When CsTi24Ta6Ga9C18O6 (P-62m) is calculated with r2SCAN meta-GGA, the Wulff shape flatness is 5.78, the area fraction of the dominant facet family in the Wulff shape is 76 %, the weighted surface energy of the Wulff shape is 0.67 J m⁻², the E_f of a 5 nm nanoparticle is -1.094 eV/atom and the particle sphericity from the Wulff construction is 0.57.